Computed values

When CaRh2Al9 (space group I4_1/amd, tetragonal) is calculated with r2SCAN meta-GGA, the permittivity at 633 nm (ε1) is -2.2 and the permittivity at 633 nm (ε2) is 28.